Simulation summary

Compound, Symmetry, Functional, Result
orthorhombic VO2, "Cmcm, No. 63", PBEsol, volume of the conventional unit cell (Z = 8) 274.9 Å³; volume per atom 11.45 Å³
orthorhombic InI, "Cmcm, No. 63", "PET-MAD (a learned potential that was trained on r2SCAN), at its own relaxed structure and not DFT's", volume of the conventional unit cell (8 atoms) 297.4 Å³; volume per atom 37.18 Å³
hexagonal close-packed Ti, -, optB88-vdW, volume of the conventional unit cell 34.04 Å³; number of atoms in the cell 2
rhombohedral SrGa2Sb2O7, "R32, No. 155", HSE06, volume of the conventional unit cell (hexagonal axes) 614.9 Å³; number of formula units Z 3; volume per atom 17.08 Å³